First-principles data

| Formula | Symmetry | Theory | Remark | Result |
|---|---|---|---|---|
| ikunolite (Bi4S3) | R-3m | r2SCAN+rVV10 | may be too low, without LO-TO splitting | maximum phonon frequency 247 1/cm |
| rhombohedral Li1 Mo2 Na1 O12 V2 | R3 | r2SCAN+rVV10 | - | formation enthalpy -2.30 eV per atom |